DFT results

2H-Si$_{0.5}$Ge$_{0.5}$ by r²SCAN+rVV10 → volume of the conventional unit cell 85.09 Å³, number of atoms in the cell 4
Ca₂IrZnO₆ (space group R3, rhombohedral) by r2SCAN → conventional cell volume (hexagonal axes, 30 atoms) 353.6 Å³
C14H20CuF12N2O2 (space group P2/c) by HSE06+D3 → unit cell volume 975.1 Å³, number of formula units Z 2, volume per atom 9.560 Å³
cubic NbOsP (space group F$\bar{4}$3m) by HSE12 → cell volume 198.1 Å³, number of formula units Z 4
rhombohedral CdHgTe$_2$ (space group R3m) by Stillinger-Weber (force field) → unit cell volume (hexagonal axes) 406.2 Å³, number of formula units Z 3, volume per atom 33.85 Å³
cubic Laves phase LaAl2 (space group Fd-3m) by PBEsol → unit cell volume 523.7 Å³, number of atoms in the cell 24
NiPd3O6 (space group Cmmm) by r²SCAN+U → unit cell volume 218.2 Å³, number of formula units Z 2
cubic HfAs (space group P2$_1$3) by r2SCAN → unit cell volume 148.4 Å³, number of formula units Z 4